According to DFT (r2SCAN), SrBa₃Ge₂Se₈ in Pm (remark: doubtful: the cell and its end members may not have kept one structure) has an energy of mixing from Ba2GeSe4 and Sr2GeSe4 in the P21/m structure of -2.478 meV/atom.